Calculated properties

[r2SCAN+U] monoclinic Cd(VO)₂(PO₄)₂ (P2₁/c): effective density of valence states at 300 K = 5.1e+20 per cm³, distance to the next valence band of its spin = 0.00 eV, distance to the valence top of the other spin = 1.51 eV
[r2SCAN+rVV10] SrBiCuSe3 (P21/m): nearest neighbours (Cu–Se) = 2.46 Å, nearest neighbours (Bi–Se) = 2.89 Å, nearest neighbours (Sr–Se) = 3.14 Å
[PBEsol+DMFT] tetragonal MnFeNi₄Ga₂ (P4/mmm): largest lasting moment of a d shell in the paramagnet = 3.353 μB, largest instantaneous moment of a d shell = 3.539 μB
[HSE06 + spin-orbit coupling] Ca2CdAs2 (Cmc21): undoped Seebeck coefficient (900 K) = -396 μV/K
[r2SCAN+rVV10] amorphous Hf59Ta22Al19 oxide (remark: a learned potential made the glass): density = 8.29 g/cm³
[r2SCAN] cubic CoPd₆Cu (Fm3̄m): bulk modulus = 175 GPa
[HSE06] orthorhombic LiGd₄CuO₈ (Cmmm): computed band gap = 1.94 eV
[r2SCAN + spin-orbit coupling] trigonal YCuZnAs₂ (P3m1), electron carriers (remark: The undoped crystal's own electrons and holes change the coefficient by 10 μV/K or more up to 10¹⁸ per cm³ at 300 K, up to 10¹⁹ at 600 K and up to 10²⁰ at 900 K, and the second set's often at heavier doping and lower temperature too. Those values, of which some even have their sign reversed, hang on the gap, and on giving electrons and holes the same relaxation time. r2SCAN usually makes a gap too narrow. HSE06 gives these bands a gap of 0.37 eV): highest power factor over relaxation time (300 K) = 22 ×10¹⁰ W/(m K² s), highest power factor over relaxation time (600 K) = 60 ×10¹⁰ W/(m K² s), highest power factor over relaxation time (900 K) = 99 ×10¹⁰ W/(m K² s)